With HSE06, we obtain for TiRh₂Sn (Fmmm) a conventional cell volume of 245.2 Å³ and a number of atoms in the cell of 16.

Calculations on CsTl₄F₅ (I4/mmm) with PBE yield a volume of the unit cell (Z = 2) of 501.0 Å³ and a volume per atom of 25.05 Å³.

Calculations on SrTi₂O₅ (Cmcm) with r2SCAN yield a volume of the unit cell (32 atoms) of 443.8 Å³ and a volume per atom of 13.87 Å³.

With r²SCAN+rVV10, we obtain for CuInTe₂ (Pmc2₁) a volume of the conventional unit cell of 238.6 Å³, a number of formula units Z of 2 and a volume per atom of 29.82 Å³.